Calculations on LiNbO3-type ZnGeO₃ (R3c) with r2SCAN yield a volume of the conventional unit cell (hexagonal axes) of 285.9 Å³ and a number of atoms in the cell of 30.
With GAM, we obtain for NiSiP₂ (P4̄m2) a volume of the conventional unit cell (4 atoms) of 67.25 Å³.
With r2SCAN, we obtain for GaFe₂ (P6₃/mmc) a volume of the conventional unit cell (6 atoms) of 75.60 Å³.
Calculations on RhFe₂ (Fd3̄m) with PBEsol yield a volume of the conventional unit cell of 281.5 Å³ and a number of atoms in the cell of 24.
With r2SCAN+rVV10, we obtain for Hg₅CsCl₁₁ (C2/m) a volume of the conventional unit cell (Z = 2) of 941.8 Å³.
Calculations on CrNdSrO₄ (I4mm) with r2SCAN+U yield a volume of the conventional unit cell (14 atoms) of 182.0 Å³.
With PBEsol, we obtain for Ag₃Ca (I4/mmm) a volume of the conventional unit cell (8 atoms) of 156.1 Å³.
Calculations on TaHfCrC₃ (Imm2) with SevenNet-0 (machine-learned potential) yield a volume of the conventional unit cell of 132.0 Å³, a number of atoms in the cell of 12 and a volume per atom of 11.00 Å³.